DFT results

Q: What does DFT (LDA) give for silver(I) chloride (AgCl) [No. 186]?
A: The cell volume V is 96.09 Å³, the number of atoms in the cell is 4 and the volume per atom is 24.02 Å³.

Task: estimate the rev-vdW-DF2 result for 4H-Cu [P63/mmc].
Answer: unit cell volume (4 atoms) 46.89 Å³

Task: estimate the DFT (r2SCAN) result for RuRhP2 [No. 11].
Answer: volume of the conventional unit cell 110.0 Å³ and number of atoms in the cell 8

Task: estimate the DFT-PBE result for BaCd2P2 [No. 141].
Answer: cell volume 615.4 Å³ and number of atoms in the cell 20